With r²SCAN + spin-orbit coupling, we obtain for YFeNiGe2 (I-4m2) an orbital moments (spins along c, Ni) of 0.001 μB and an orbital moments (spins along [1 −1 0], Ni) of 0.006 μB. Calculations on CrRhBr6 (C2) with r²SCAN + spin-orbit coupling yield an orbital moments (spins along b, Cr) of 0.012 μB and an orbital moments (spins along b, Rh) of -0.002 μB. With r²SCAN + spin-orbit coupling, we obtain for TlMnVF6 (C2) an orbital moments (spins along b, V) of -0.040 μB. With r²SCAN + spin-orbit coupling, we obtain for Ni4In (I4/m) an orbital moments (spins along c, Ni) of 0.032 μB and an orbital moments (spins along a, Ni) of 0.032 μB. With r²SCAN + spin-orbit coupling, we obtain for Ti3RuPd2 (P4/mmm) an orbital moments (spins along c, Pd) of 0.002 μB and an orbital moments (spins along a, Pd) of -0.003 μB. With r²SCAN + spin-orbit coupling, we obtain for CoNiIr2 (I-4m2) an orbital moments (spins along b, Co) of 0.069 μB. Calculations on Mn3Co2RhAs3 (Amm2) with r²SCAN + spin-orbit coupling yield an orbital moments (spins along a, Co) of 0.034 μB and an orbital moments (spins along b, Co) of 0.040 μB. With r²SCAN + spin-orbit coupling, we obtain for Ni2PdCu (P4/mmm) an orbital moments (spins along c, Ni) of 0.053 μB, an orbital moments (spins along c, Cu) of 0.001 μB, an orbital moments (spins along a, Ni) of 0.061 μB and an orbital moments (spins along a, Cu) of 0.002 μB. With r²SCAN + spin-orbit coupling, we obtain for AgMnF6 (P-1) an orbital moments (spins along [0.46 0.43 1], Ag) of 0.058 μB, an orbital moments (spins along [0.46 0.43 1], Mn) of -0.017 μB, an orbital moments (spins along [1 0.53 −0.97], Ag) of 0.068 μB and an orbital moments (spins along [1 0.53 −0.97], Mn) of -0.018 μB. Calculations on TiVN2 (P4/mmm) with r²SCAN + spin-orbit coupling yield an orbital moments (spins along a, V) of -0.019 μB. Calculations on Hf3Mn2Fe7 (R-3m) with r²SCAN + spin-orbit coupling yield an orbital moments (spins along c, Mn) of -0.027 μB. Calculations on CoNi (P4/nmm) with r²SCAN + spin-orbit coupling yield an orbital moments (spins along c, Co) of 0.072 μB, an orbital moments (spins along c, Ni) of 0.045 μB, an orbital moments (spins along a, Co) of 0.072 μB and an orbital moments (spins along a, Ni) of 0.044 μB.